First-principles data

Task: estimate the BLYP result for fayalite (ferrous orthosilicate).
Answer: net magnetic moment 3.89 μB per formula unit

Task: estimate the r²SCAN result for MgNpRuO₆ (P2₁).
Answer: net magnetic moment 0.00 μB per formula unit

Q: What does HSE06 give for GdY3Ti4O12 (Pm) (remark: not the ground state)?
A: The net magnetic moment is 11.0 μB per formula unit.

Task: estimate the r2SCAN+rVV10 result for Ca₂Co₃Au (R3̄m) (remark: another spin order may be lower).
Answer: net magnetic moment 3.97 μB per formula unit

Q: What does r²SCAN give for zinc aluminum sulfide (Fd3̄m)?
A: The net magnetic moment is 0.00 μB per formula unit.

Task: estimate the r2SCAN+U result for LiAlVF6 (P-31c).
Answer: net magnetic moment 0.00 μB per formula unit

Task: estimate the r²SCAN result for LiCaTiTaO₆ (P1̄).
Answer: net magnetic moment 0.00 μB per formula unit

Task: estimate the r²SCAN result for Na₂Zn₂O₃ (P4₃2₁2).
Answer: net magnetic moment 0.00 μB per formula unit